First-principles data

1. PbTiO3 (R-3c): LAK median energy of optical transitions 5.869 eV
2. Y4C3 (I-43d), external pressure of 1.5 GPa: r2SCAN meta-GGA median energy of optical transitions 3.033 eV
3. K3Ag3SbAs (R3m), external pressure of 3 GPa: DFT (PBEsol) median energy of optical transitions 2.591 eV
4. Mg2Pb3Se3Te2 (Imm2): HSE06 hybrid DFT median energy of optical transitions 3.219 eV
5. GeCl3 (R-3), external pressure of 4 GPa: r2SCAN+D3(BJ) median energy of optical transitions 9.073 eV
6. PtC2O4 (P21/c): rev-vdW-DF2 median energy of optical transitions 5.771 eV
7. Au4CdHgBr8 (Amm2), on the lattice of Ag4CdHgBr8: r2SCAN meta-GGA median energy of optical transitions 6.163 eV